formula; space group; method; result
Nb2S5; C2/m, monoclinic; DFT-r2SCAN; "volume of the unit cell 420.4 Å³; number of formula units Z 2"
Li2AgCl3; Immm; DFT-PBEsol; volume of the unit cell (12 atoms) 221.1 Å³
rutile MnO2; -; DFT-r2SCAN; volume of the unit cell (6 atoms) 54.96 Å³
Sc2Mg3O6; R3m, rhombohedral; DFT-HSE06; volume of the unit cell (hexagonal axes, Z = 3) 401.0 Å³
Ca3P2O8; R-3m, rhombohedral; PBEsol+D3(BJ); "volume of the unit cell (hexagonal axes) 428.8 Å³; number of formula units Z 3"
WTaHf3Si3N; P-31m, trigonal; DFT-r2SCAN; volume of the unit cell (Z = 2) 270.2 Å³
Co2UGe2; I4/mmm, tetragonal; DFT-PBEsol; "volume of the unit cell 151.2 Å³; number of formula units Z 2"
Mn2Li9N2Cl7; Immm, orthorhombic; DFT-r2SCAN; "volume of the unit cell 623.2 Å³; number of atoms in the cell 40"
Mo4SrO12; Im-3m, cubic; r²SCAN+U; "volume of the unit cell 451.9 Å³; number of atoms in the cell 34; volume per atom 13.29 Å³"
ordered W0.5Mo0.5S2; P-6m2, hexagonal; HSE06+D3; volume of the unit cell (6 atoms) 100.2 Å³
VTaC2; P-6, hexagonal; revPBE; "volume of the unit cell 131.7 Å³; number of formula units Z 3"
RhIrMo2; P4/mmm, tetragonal; MS2; volume of the unit cell (4 atoms) 58.04 Å³
GeSb2S4; R3m, rhombohedral; rev-vdW-DF2; "volume of the unit cell (hexagonal axes, 21 atoms) 489.4 Å³; volume per atom 23.30 Å³"
Pd2SeO6Te; Pm, monoclinic; r²SCAN+rVV10; "volume of the unit cell 151.4 Å³; number of atoms in the cell 10"
ScBiO3; R3c, rhombohedral; DFT-PBE; volume of the unit cell (hexagonal axes, Z = 6) 422.7 Å³
Ir2Ru2B; P63/mmc, hexagonal; DFT-r2SCAN; "volume of the unit cell 124.2 Å³; number of atoms in the cell 10; volume per atom 12.42 Å³"